First-principles data

DFT-r2SCAN predicts that the (010) surface of beta-Ca<sub>2</sub>SiO<sub>4</sub> [P2<sub>1</sub>/c, monoclinic] has a γ<sub>surf</sub> of 1.00 J/m2. r²SCAN+rVV10 gives the (112) surface of CuAu-ordered Ga<sub>0.5</sub>Al<sub>0.5</sub>As a γ<sub>surf</sub> of 0.92 J/m2. DFT-r2SCAN gives SrNiCu<sub>3</sub> [Cmcm, orthorhombic] an interband ε<sub>2</sub> at 0.5 eV of 89, an interband ε<sub>2</sub> at 0.75 eV of 62, an interband ε<sub>2</sub> at 1 eV of 42, an interband ε<sub>2</sub> at 1.25 eV of 25, an interband ε<sub>2</sub> at 1.5 eV of 21 and an interband ε<sub>2</sub> at 2 eV of 15. DFT-r2SCAN gives AlB<sub>12</sub>C<sub>2</sub> [Cm, monoclinic] a one-dimensional rms displacement of Al atoms at 0 K of 0.048 Å, a one-dimensional rms displacement of B atoms at 0 K of 0.050 Å and a one-dimensional rms displacement of C atoms at 0 K of 0.048 Å.